DFT results

Co7Al11Ge (cobalt aluminum germanide) (P1), pair in the middle configuration
functional: DFT-r2SCAN
lattice constant a: 7.411 Å
lattice constant b: 8.239 Å
lattice constant c: 8.692 Å
shortest distance between the two Ge atoms: 3.325 Å

Sr2Ni2Au intermetallic (Immm)
functional: DFT-r2SCAN
absorption of a small sphere in water (400 to 700 nm): 19 μm²/μm³
absorption of a small sphere in water (700 to 1350 nm): 6.7 μm²/μm³

Ruddlesden-Popper Sr3Fe2O6
functional: DFT-PBEsol
remark: not the ground state
lowest optical phonon at the zone centre (negative if imaginary): 88.05 cm⁻¹

Rb2LiCoO4 (rubidium lithium cobalt oxide) (Fddd)
functional: r2SCAN+U shifted to the HSE06 gap
refractive index at long wavelengths: 1.90
electronic permittivity: 3.61
refractive index at 589 nm: 2.08
birefringence at long wavelengths: 0.266
birefringence at 589 nm: 0.412
onset of direct absorption at 1 per μm: 2.38 eV